Calculated properties

cubic perovskite SrFeO3 (space group Pm-3m) / DFT-r2SCAN / net magnetic moment: 3.78 μB/formula unit
cubic PtCo3N (space group Pm-3m, No. 221) / DFT-r2SCAN / total spin moment: 5.59 μB/formula unit
GaVO4 (space group P2/c) / DFT-HSE06 / net moment: 0.00 μB/formula unit
monoclinic InTeS (space group P2_1/c, No. 14) / r2SCAN+rVV10 / magnetic moment per formula unit: 0.00 μB
rhombohedral Bi2Ca3Te6 (space group R-3m, No. 166) / DFT-r2SCAN / total magnetic moment: 0.00 μB/formula unit
tetragonal In2Tl2Ba (space group I4/mmm, No. 139) / DFT-r2SCAN / magnetic moment: 0.00 μB per formula unit
monoclinic CrRbI3 (space group C2/m, No. 12) / DFT-HSE06 (remark: another spin order may be lower) / total magnetic moment: 4.0 μB/formula unit
YPt7Ge2 (space group I4/mmm) / DFT-r2SCAN / magnetic moment: 0.00 μB/formula unit
Li2MgCdHfO5 (space group P1) / DFT-r2SCAN / magnetic moment: 0.00 μB/formula unit
NiCoO2 (space group R-3m) / r2SCAN+U / net magnetic moment: 1.0 μB/formula unit
Al2O2ClF (space group P21) / r2SCAN+rVV10 / net magnetisation: 0.00 μB per formula unit
triclinic W2SnSe6 (space group P-1, No. 2) / r2SCAN+rVV10 / total magnetic moment per formula unit: 0.00 μB
KCu7P16 (space group P1) / DFT-r2SCAN / magnetic moment per formula unit: 0.00 μB
SrBi2ScO6 (space group R3) / DFT-r2SCAN / net magnetic moment: 0.97 μB per formula unit
Mn2PBr (space group P3m1) / DFT-r2SCAN / total spin moment: 0.04 μB per formula unit
rhombohedral RuLaBa2O6 (space group R-3, No. 148) / B3LYP (remark: other calculations of this phase find no net moment) / net moment: 3.0 μB/formula unit
monoclinic TiCo3S5 (space group P2_1/c, No. 14) / r2SCAN+rVV10 / total spin moment per formula unit: 0.00 μB
tetragonal Nb5Si3 (space group I4/mcm, No. 140) / DFT-r2SCAN / total magnetic moment per formula unit: 0.00 μB
rhombohedral Fe2SiO4 (space group R3m, No. 160) / DFT-r2SCAN / magnetic moment per formula unit: 8.00 μB
CsLi4F5 (space group I41/amd) / r2SCAN+rVV10 / total magnetic moment: 0.00 μB per formula unit
monoclinic Ga2Tl2Se3S (space group C2/c, No. 15) / DFT-r2SCAN / total magnetic moment per formula unit: 0.00 μB
triclinic Bi4Co3O6F6 (space group P1, No. 1) / PBE+U (remark: another spin order may be lower) / magnetic moment per formula unit: 3.00 μB
HfCo2Al (space group I4/mmm) / DFT-PBEsol (remark: another spin order may be lower) / total magnetic moment per formula unit: 0.96 μB
rhombohedral Sn7Mn6Sc (space group R3m, No. 160) / DFT-r2SCAN / net moment: 0.00 μB/formula unit
tetragonal TlMgKSb2 (space group I-4m2, No. 119) / HSEsol / magnetic moment per formula unit: 0.00 μB
cubic GaSc3B (space group Pm-3m, No. 221) / DFT-PBEsol / magnetic moment: 0.00 μB per formula unit
cubic AlCuK2H6 (space group Fm-3m, No. 225) / DFT-r2SCAN / total spin moment: 0.00 μB per formula unit
orthorhombic NiMnSc6 (space group Imm2, No. 44) / DFT-r2SCAN / net magnetic moment: 2.49 μB/formula unit
rhombohedral InTi2C (space group R-3m, No. 166) / DFT-r2SCAN / total magnetization per formula unit: 0.00 Bohr magnetons
orthorhombic Ag2Li2SiSe4 (space group Pban, No. 50) / DFT-r2SCAN / magnetic moment per formula unit: 0.00 μB
YbPdAuIn (space group F-43m) / DFT-PBEsol / net magnetisation: 0.00 μB per formula unit
orthorhombic AlZnCsF6 (space group Imma, No. 74) / DFT-PBE / magnetic moment per formula unit: 0.00 μB